[DFT (r2SCAN)] La3RuIn3Ge2 (P-62m, no. 189): E_hull = 6 meV per atom, cohesive energy = 4.42 eV per atom, N(EF) = 0.44 per eV per atom, bare electronic specific heat coefficient γ = 9.45 mJ/(mol K²), mass per unit volume = 7.53 g/cm^3